At the r2SCAN level, CaPd4Zn2Al (space group #166) shows a states at the Fermi level of 0.42 per eV per atom.

At the r2SCAN level, antiperovskite Ni3InN shows a states at the Fermi level of 0.30 per eV per atom.

At the r2SCAN+rVV10 level, GaBi (space group #129) shows a states at the Fermi level of 0.48 per eV per atom.

According to r2SCAN, LaMnGa4 (space group #63) has a states at the Fermi level of 0.43 per eV per atom.